First-principles data

## orthorhombic perovskite LaCrO3 (100)/cubic GaAs (110)
r2SCAN+rVV10 with HSE06 band edges results
hole barrier from LaCrO3 into GaAs: -2.62 eV
electron barrier from GaAs into LaCrO3: 0.484 eV

## T2-MgAl2C2 [P-3m1], B on C's site
r2SCAN with HSE06 band edges results
free-to-bound emission linewidth at room temperature (electron capture in charge state 0): 0.40 eV

## Ti3P [I-4]
DFT-r2SCAN results
L* (CIELAB colour): 79
CIELAB a* (+ red, − green): 0.00
b*: 5
CIELAB chroma C*: 5

## ordered Mg0.5Zn0.5HfRh2(10-11) [R-3m], terminated by half a layer of Mg, with Rh beneath
DFT-r2SCAN results
isotropic part of the surface stress tensor (positive for tension): 3.3 N/m

## layered LiVO2 [R-3m]
B3LYP results
computed Eg^dir: 3.19 eV

## Al2GeO5 [Cmcm]
DFT-r2SCAN results
minimum germanium–oxygen bond distance d_min: 1.79 angstrom
minimum aluminum–oxygen bond distance d_min: 1.81 angstrom

## RbCaP3O9 [P-6c2]
DFT-r2SCAN results
average Rb Bader charge: 0.91 e
average Ca Bader charge: 1.69 e
average P Bader charge: 3.88 e
average O Bader charge: -1.58 e

## BaCdH2O2At2 [Cm]
DFT-PBEsol results
minimum optical phonon frequency ω_min at the Γ point (imaginary modes negative): 29.52 1/cm
mean electronic dielectric constant ε∞: 4.367
static refractive index n(0) averaged over directions: 2.090

## As2TeSe2 [C2/m], at 300 K
r2SCAN+rVV10 results
median mean free path of heat carriers: 9.6 nm
median speed of heat-carrying phonons: 1.6 km s⁻¹
median phonon lifetime (heat-carrying modes): 6.3 ps

## Rb2GeOSeS [C2/m]
r2SCAN+rVV10 shifted to the HSE06 gap results
refractive index along the b axis at 589 nm: 1.79
refractive index at 589 nm at 63° to the c axis: 1.90
index of refraction at 589 nm along a principal axis tilted 24° from a: 2.09

## Y2BiOsO8 [Cmmm]
DFT-r2SCAN results
μ_Os: 0.40 Bohr magnetons

## Er2Be2GeO7 [P-421m]
DFT-r2SCAN results
minimum beryllium–oxygen bond distance d_min: 1.56 angstrom
minimum germanium–oxygen bond distance d_min: 1.74 angstrom
minimum erbium–oxygen bond distance d_min: 2.22 angstrom

## ordered BiPTe0.75S0.25 [Pm]
DFT-PBEsol results
computed VBM–CBM gap: 0.00 eV

## Rb3Ac(AsO4)2 [P-3m1]
DFT-r2SCAN results
E_f: -2.18 eV atom⁻¹

## GeF3 [Fm-3m]
DFT-PBEsol results
static εr: 17.5

## Li4NH [I41/a]
DFT-HSE06 results
E_f: -0.40 eV atom⁻¹